DFT results

Li3NiMn2O6 (C2)
functional: r2SCAN+U
unit cell volume: 206.4 Å³
number of atoms in the cell: 24
volume per atom: 8.600 Å³

Al3In2P4Sb (P1)
functional: DFT-PBEsol
unit cell volume: 238.0 Å³
number of atoms in the cell: 10